Computed values

Within r²SCAN, MgHf2Ni9 intermetallic (space group P4/mmm, tetragonal) is found to have a magnetisation of 0.099 T and a spin polarisation at Fermi level of -71 %. Ba2MgAsP (space group Cmc21, orthorhombic) was studied in r2SCAN + SOC (remark: The undoped crystal's own electrons and holes change the coefficient by 10 μV/K or more up to 10¹⁸ per cm³ at 900 K, and the second set's often at heavier doping and lower temperature too. Those values hang on the gap, and on giving electrons and holes the same relaxation time. r2SCAN usually makes a gap too narrow. HSE06 gives these bands a gap of 1.37 eV), where its undoped conductivity over relaxation time (a, 600 K) equals 0.00018 ×10¹⁸ per Ω m s, its undoped conductivity over relaxation time (a, 900 K) equals 0.011 ×10¹⁸ per Ω m s, its undoped conductivity over relaxation time (b, 600 K) equals 4.1e-05 ×10¹⁸ per Ω m s, its undoped conductivity over relaxation time (b, 900 K) equals 0.0024 ×10¹⁸ per Ω m s, its undoped conductivity over relaxation time (c, 600 K) equals 5.7e-05 ×10¹⁸ per Ω m s and its undoped conductivity over relaxation time (c, 900 K) equals 0.0040 ×10¹⁸ per Ω m s.